Simulation summary

Q: What does r²SCAN give for NdCoGe2 in Cmcm?
A: The DOS at the Fermi level is 0.39 per eV per atom.

Task: estimate the r²SCAN result for tetragonal Mn-Pd compound Mn2Pd3 (105) in I4/mmm, #139 (slab: large).
Answer: r²SCAN ΔE_ads(S) -1.75 eV

Q: What does r²SCAN+rVV10 give for monoclinic MgPTe3 in C2/m, #12?
A: The average Bader volume per Mg atom is 6.7 Å³, the average Bader volume per P atom is 18.6 Å³ and the average Bader volume per Te atom is 42.4 Å³.

Q: What does r²SCAN give for Ca2AgO3 in C2/m?
A: The a is 10.38 Å, the length of lattice vector b is 4.647 Å, the c is 3.449 Å, the D_calc is 4.818 g/cm³, the average nearest-neighbor distance ⟨dNN⟩ is 2.227 Å and the β angle of the conventional unit cell is 102.2 °.

Q: What does r²SCAN with HSE06 band edges give for N on Al's site in wurtzite AlN in P63mc (remark: further charges may be stable)?
A: The zero-phonon energy for electron capture at a centre of charge 0 is 2.82 eV, the E_rel (e⁻ capture at q = 0) is 2.40 eV, the avg. phonon energy (e⁻ capture at q = 0) is 45 meV, the lower limit of the Huang-Rhys parameter for electron capture at q = 0 is 53.3 and the configuration-coordinate crossing-point barrier for electron capture by the 0 charge state is 0.02 eV.

Task: estimate the r²SCAN result for rhombohedral Fe-Co-Al compound Fe14CoAl in R3m, #160.
Answer: bulk modulus B0 174 GPa

Task: estimate the r²SCAN+rVV10 result for trigonal BiInTeO6 (0001) in P312, #149.
Answer: surface energy per unit area 0.83 J m-2

Task: estimate the r²SCAN+rVV10 result for rhombohedral Sb2Te2S in R-3m, #166.
Answer: F_vib including zero-point energy at 50 K 18 meV atom⁻¹, F_vib including zero-point energy at 100 K 10 meV atom⁻¹, F_vib including zero-point energy at 200 K -19 meV atom⁻¹, F_vib including zero-point energy at 298 K -61 meV atom⁻¹, F_vib including zero-point energy at 600 K -232 meV atom⁻¹ and F_vib including zero-point energy at 1000 K -519 meV atom⁻¹

Task: estimate the r²SCAN result for orthorhombic magnesium cadmium sulfide (MgCd2S3) in Cmc21, #36.
Answer: rms displacement of Mg along the a axis at 298 K 0.116 Å, b-axis RMS displacement of Mg at 298 K 0.116 Å, 298 K rms displacement ⟨u_c²⟩^(1/2) of magnesium atoms 0.125 Å, rms displacement of Cd along the a axis at 298 K 0.126 Å, b-axis RMS displacement of Cd at 298 K 0.127 Å and 298 K rms displacement ⟨u_c²⟩^(1/2) of cadmium atoms 0.135 Å

Task: estimate the r²SCAN with HSE06 band edges result for N vacancy in Sr3P6O6N8 in P-3 (site 6g at 0.03 0.33 0.39) (remark: further charges may be stable).
Answer: free-to-bound emission linewidth at 300 K (electron capture in charge state 0) 0.80 eV

Q: What does r²SCAN+rVV10 with HSE06 band edges give for F-43m TiPtSn(110) on P212121 Ag2SiO3(011)?
A: The VBM of TiPtSn relative to Ag2SiO3 is 1.17 eV and the CBM of TiPtSn relative to Ag2SiO3 is 0.36 eV.

Q: What does r²SCAN give for orthorhombic lead bismuth fluoride (Pb2BiF11) in Ibam, #72?
A: The average Bader volume per Pb atom is 12.6 Å³, the average Bader volume per Bi atom is 15.7 Å³ and the average Bader volume per F atom is 14.9 Å³.

Q: What does r²SCAN give for hexagonal Mg-Cu compound MgCu5 in P-62m, #189?
A: The elastic constant C11 is 159 GPa, the elastic constant C12 is 84.5 GPa, the elastic constant C13 is 80.8 GPa, the elastic constant C33 is 239 GPa and the elastic constant C44 is 38.6 GPa.

Task: estimate the r²SCAN result for cubic Hf-W-Cr compound HfWCr4 in F-43m, #216.
Answer: DOS at the Fermi level 0.80 per eV per atom

Q: What does r²SCAN give for eta-carbide W3Mn3C?
A: The bulk modulus B0 is 206 GPa.

Q: What does r²SCAN+rVV10 give for cubic Mg-Hg compound MgHg12 in Im-3, #204?
A: The net magnetization is 0.00 μB/atom.

Q: What does r²SCAN give for ThNbN3 in Cmcm?
A: The energy above the hull (EAH) is 48 meV atom⁻¹, the cohesive energy per atom is 6.90 eV atom⁻¹, the D_calc is 8.13 g/cm³ and the formation energy with SOC is -1.551 eV atom⁻¹.

Q: What does r²SCAN give for cubic Hf-Ru-Ir-Al compound HfRuIrAl in F-43m, #216 (remark: may be too low, without LO-TO splitting)?
A: The highest phonon frequency ω_max is 353 cm^-1.

Q: What does r²SCAN give for Y6P2TeSe3 in C2/m?
A: The luminous transmittance of a 10 nm thick film is 78 %, the spectral width of the hyperbolic regime is 0.00 eV and the mean ε2 over 800–2500 nm (interband only, no Drude term) is 26.

Q: What does r²SCAN+rVV10 shifted to the HSE06 gap give for monoclinic Na3GeTe3 in P21/c, #14?
A: The static index of refraction (electronic only) is 2.50, the high-frequency dielectric constant is 6.25, the n(589 nm) is 3.00, the long-wavelength birefringence is 0.130, the birefringence at 589 nm is 0.361 and the photon energy at which the direct absorption coefficient reaches 1 μm⁻¹ is 2.09 eV.

Task: estimate the GGA-PBEsol result for tetragonal barium scandium zinc selenide (BaSc2ZnSe5) in I4/mcm, #140.
Answer: lowest optical phonon frequency at Γ (imaginary shown as negative) 47.96 cm^-1

Task: estimate the r²SCAN result for Ca2MgAu3Zn4 in P-4m2.
Answer: real part of the dielectric function at 633 nm -19 and absorptive part ε2 of the complex permittivity for 633 nm light 12

Q: What does BEEF-vdW give for cubic barium hafnium zirconium oxide (Ba2HfZrO6) in Fm-3m, #225 (remark: without LO-TO splitting)?
A: The top zone-centre optical mode is 777 cm^-1.

Task: estimate the r²SCAN+U+rVV10 result for MgMnBr4 in P2/m.
Answer: E_exfol 12.1 meV Å⁻², exfoliation energy per atom 52 meV atom⁻¹, ionization potential (IP) of the isolated layer 6.95 eV, monolayer electron affinity 3.12 eV and geometric thickness of one layer (without vdW radii) 3.03 Å

Task: estimate the r²SCAN+rVV10 result for C8H28Cu2N12O6S6 in P-1.
Answer: nitrogen 2p occupation number per atom 3.9, occupied N 2p band centre relative to the VBM -6.96 eV, hydrogen 1s occupation number per atom 0.4, occupied H 1s band centre relative to the VBM -9.17 eV, sulfur 3p occupation number per atom 4.4 and occupied S 3p band centre relative to the VBM -3.24 eV

Task: estimate the r²SCAN+rVV10 result for titanium nitride (001) deposited on W-terminated tungsten carbide (0001).
Answer: reversible work per unit area to separate the interface into two free surfaces 2.56 J m-2, adhesion work (no more than twice the surface energy of the metal) 2.56 J m-2, contact angle θ 64.1 ° and interface distance d_int 2.26 Å

Task: estimate the HSE06 + spin-orbit coupling result for orthorhombic tin telluride (SnTe) in Pnma, #62.
Answer: intrinsic Seebeck coefficient along the c axis at 300 K 636 μV/K, intrinsic Seebeck coefficient along the c axis at 600 K 371 μV/K and intrinsic Seebeck coefficient along the c axis at 900 K 257 μV/K

Q: What does r²SCAN + spin-orbit coupling give for orthorhombic gallium chromium vanadium sulfide (GaCr2V2S8) in Imm2, #44?
A: The μ_orb of Cr (spins ∥ c) is -0.019 Bohr magnetons, the μ_orb of V (spins ∥ c) is -0.031 Bohr magnetons, the Cr orbital moment for magnetization along the a axis is -0.019 Bohr magnetons and the V orbital moment for magnetization along the a axis is -0.028 Bohr magnetons.

Task: estimate the PBEsol+DMFT at 600 K with a fixed double counting, paramagnetic result for orthorhombic yttrium rhodium germanide (Y3RhGe2) in Pnma, #62.
Answer: calculated paramagnetic-phase band gap from dynamical mean-field theory 0.0 eV, DMFT mass enhancement 1.00, DMFT Sommerfeld coefficient per mole of formula units 9.8 mJ/(mol K²), largest DMFT instantaneous on-site magnetic moment (z component) 1.19 Bohr magnetons and largest long-lived local moment along one axis in paramagnetic DMFT 0.00 Bohr magnetons

Task: estimate the r²SCAN result for orthorhombic silver palladium oxide (Ag2PdO2) in Immm, #71.
Answer: net magnetization 0.00 μB/atom

Task: estimate the r²SCAN+rVV10 result for cubic Ba-Rh-Bi compound BaRh4Bi12 in Im-3, #204.
Answer: electric field gradient (EFG) Vzz at barium nuclei 0.00 ×10²¹ V/m², electric field gradient (EFG) Vzz at bismuth nuclei -29.2 ×10²¹ V/m², asymmetry parameter of the electric field gradient at Bi 0.24, magnitude of e²qQ/h at the Bi site 298 MHz and max. NQR freq. (Bi) 49.4 MHz

Q: What does r²SCAN give for monoclinic Cs3Pb2(CO3)3I in C2/m, #12?
A: The average QTAIM charge of Cs is 0.90 e, the average QTAIM charge of Pb is 1.37 e, the average QTAIM charge of C is 2.32 e, the average QTAIM charge of O is -1.29 e and the average QTAIM charge of I is -0.74 e.